r2SCAN, for one domain at 0 K gives orthorhombic hydrocyanic acid an absolute value of the piezoelectric charge constant d_33 along the c axis of 15.8 pC/N.

r2SCAN, for one domain at 0 K gives SrAlSiH (P3m1) an absolute value of the piezoelectric charge constant d_33 along the c axis of 8.8 pC/N.

r2SCAN, for one domain at 0 K predicts that BaTiGe3O9 (P-6c2) has an absolute value of the piezoelectric charge constant d_33 along the c axis of 0.0 pC/N.

r2SCAN+rVV10, for one domain at 0 K gives rhombohedral perovskite cesium germanium tribromide an absolute value of the piezoelectric charge constant d_33 along the c axis of 28.6 pC/N.